First-principles data

With r2SCAN, we obtain for La2Pt4SnGe3 (P-4m2) a reflectance at 450 nm of 40 %, a reflectance at 550 nm of 46 %, a reflectance at 633 nm of 52 % and a reflectance at 650 nm of 53 %.

Calculations on a (110) slab of Mg2(BO3)F (Pnma, No. 62) (top layer a half layer of O, then B) with r2SCAN yield a surface energy γ of 1.04 J m⁻².

With r2SCAN, we obtain for Nb5Rh6Sn (Cmmm, No. 65) a plasma frequency of 3.47 eV, an rms electron group velocity at EF of 2.99 ×10⁵ m/s, a product of resistivity and mean free path of 14.1 ×10⁻¹⁶ Ω m², an ωp,min of 2.48 eV, a largest principal value of ωp of 4.01 eV and a product of resistivity and electron mean free path along the most favourable axis of 11.2 ×10⁻¹⁶ Ω m².

Calculations on HfSnS4 (Pnc2, No. 30) with MS-B86bl yield an E_mix (ref. SnS2 and HfS2, both Pbcn) of 11.04 meV atom⁻¹.

Calculations on a (110) slab of NbRh (P2/m, No. 10) with r2SCAN yield a surface energy γ of 2.39 J m⁻².

Calculations on InCr2F6 (C2) (at 300 K) with r2SCAN+U yield an a-axis lattice thermal conductivity of 0.95 W/(m K), a κ_lat (b axis) of 0.97 W/(m K) and a lattice thermal conductivity along the c axis of 0.46 W/(m K).

With r2SCAN, we obtain for Pb5Ge3O11 (P3) a modulus of rigidity of 22.9 GPa, a Young modulus of 57.0 GPa, a negative ratio of transverse to axial strain of 0.25, a theoretical density of 7.25 g/cc, a B of 37.5 GPa and a universal elastic anisotropy index of 0.22. Experimentally, Pb5Ge3O11 (P3) has a shear modulus of 23.91 GPa (trigonal, single crystal, 298 K, Hill average of single-crystal constants, adiabatic, resonance), a Poisson's ratio of 0.248 (trigonal, single crystal, 298 K, Hill average of single-crystal constants, adiabatic, resonance), a density of 7.33 g/cm³ (trigonal, single crystal, bulk density) and a bulk modulus of 39.44 GPa (trigonal, single crystal, 298 K, Hill average of single-crystal constants, adiabatic, resonance).

With MGGAC, we obtain for Cr3Re4 (I4/mmm, No. 139) a mean density of states in a window of roughly ±0.2 eV centred on EF of 0.911 states/eV per atom.